Computed values

Compound; Space group; Method; Mass per unit volume [g/cm³]; Cohesive energy Ec [eV/atom]; Density of states at the Fermi level [per eV per atom]
LaOsIrP; P4/nmm; r2SCAN; 11.63; 6.11; 0.64